At the r2SCAN+rVV10 level, C5H6N2S (C2/c) shows an electron mass (at 21° from [101]) of 3.6 m_e, an electron mass (along b) of 15 m_e and an electron mass (at 8° from [10−1]) of 32 m_e.
According to r2SCAN+rVV10, Nb3SeBr7 (P3m1) has an energy above hull of 0.0 meV/atom, a cohesive energy of 4.19 eV/atom and a density of 5.37 g/cm³.
At the r²SCAN level, Mn3AlC (Cmcm) shows a density of 5.76 g/cm³, an energy above competing phases of -9 meV/atom, a cohesive energy of 4.36 eV/atom and a states at Fermi level of 0.46 per eV per atom.
According to r²SCAN, V7Sn (I4/mmm) has a states at the Fermi level of 0.94 per eV per atom.